Compound, Symmetry, Functional, Remark, Ratio of bulk modulus to shear modulus, Longitudinal sound velocity [km s⁻¹], Transverse speed of sound [km s⁻¹], Mean sound velocity v_m [km s⁻¹], θ_Debye [K], Minimum phonon thermal conductivity [W/mK]
HfTiAg, P4/nmm, DFT (r2SCAN), "metallic, and in good metals electrons carry most of the heat", 2.24, 4.38, 2.32, 2.59, 291, 0.71